| Compound | Symmetry | System | Method | Result |
|---|---|---|---|---|
| high-temperature monoclinic BiPO4 | - | Bi monovacancy, in the growth that favours it most | r²SCAN with HSE06 band edges | ΔEf(q = +1) with the Fermi energy at the VBM 5.08 eV; ΔEf(q = 0) with the Fermi energy at the VBM 6.11 eV; ΔEf(q = -1) with the Fermi energy at the VBM 6.87 eV; ΔEf(q = -2) with the Fermi energy at the VBM 7.53 eV; ΔEf(q = -3) with the Fermi energy at the VBM 9.66 eV |
| RbKGe2H6 | Pm | - | vdW-DF3-opt2 | calculated Eg (direct) 2.511 eV |
| ZrAgAu4 | F-43m | - | EAM (force field) | wavenumber of the lowest-lying optical phonon at the Brillouin zone centre (negative if imaginary) -25.77 1/cm |
| Mg4NbS3O2 | Cm | - | AM05 | calculated band gap 0.00 eV |